DFT results

| Compound | Symmetry | Case | Theory | Calculated bandgap [eV] |
|---|---|---|---|---|
| SnV7(100) slab | #139 | slab thickness = 10.6 Å | PBEsol | 0.00 |